{"compound": "SrBiO2I", "space_group": "Cmcm", "method": "r2SCAN", "shortest Bi–O bond length [angstrom]": 2.22, "shortest Sr–O bond length [angstrom]": 2.50, "shortest Sr–I bond length [angstrom]": 3.55}
{"compound": "LiTl3Mn2Cl8", "space_group": "P-3m1", "method": "r²SCAN+U+rVV10 shifted to the HSE06 gap", "refractive index extrapolated to infinite wavelength": 1.88, "ε_inf": 3.52, "optical constant n at 589 nm": 1.92, "double refraction at long wavelengths": 0.085, "double refraction for 589 nm light": 0.094, "Abbe number (νd)": 28}
{"compound": "AgIn4Ga2", "space_group": "Cc", "method": "r2SCAN", "plasma frequency [eV]": 4.87, "root mean square (RMS) electron velocity on the Fermi surface [×10⁵ m/s]": 7.68, "ρλ [×10⁻¹⁶ Ω m²]": 17.3, "smallest principal plasma frequency [eV]": 4.67, "largest principal plasma frequency [eV]": 5.10, "ρ × λ (best axis) [×10⁻¹⁶ Ω m²]": 15.8}
{"compound": "GaTeCl", "space_group": "Pnnm", "system": "Zn(Ga) center", "method": "r²SCAN+rVV10, against HSE06's band edges", "acceptor charge transition level referenced to the VBM [eV]": 0.76, "trap depth of the deepest defect level, relative to the nearest band edge [eV]": 0.76, "classical carrier capture barrier ΔEb [eV]": 0.51}
{"compound": "ordered GaSe0.375S0.625", "space_group": "P1", "system": "V(Ga) (q = 0) center (site 2 of 8), 32-atom cell, from the pure elements", "method": "r²SCAN+D3(BJ)", "formation enthalpy [eV]": 2.49}
{"compound": "Hf2NbMn3", "space_group": "Amm2", "method": "r2SCAN", "ρ_calc [g cm⁻³]": 10.08, "formation energy ΔEcp relative to the most competing phases [meV per atom]": 45, "cohesive energy per atom [eV/atom]": 4.91, "D(EF) [per eV per atom]": 0.87}
{"compound": "EuIrIn4", "space_group": "Cmcm", "method": "r2SCAN", "maximum integrated spin magnetization within an atomic sphere [μB]": 6.83}
{"compound": "WO2", "space_group": "Fm-3m", "method": "r²SCAN+U", "phonon cut-off frequency ν_max [1/cm]": 709, "phonon band center [1/cm]": 416, "ΘD from the first moment of the phonon DOS [K]": 797, "width of the largest phonon bandgap [1/cm]": 14, "vibrational zero-point energy [meV per atom]": 77.3, "specific isochoric heat capacity cv at T = 298 K [J/g·K]": 0.245}